2H-CdI<sub>2</sub> | PBE+D3(BJ) | conventional cell volume (Z = 1): 106.2 Å³ | volume per atom: 35.41 Å³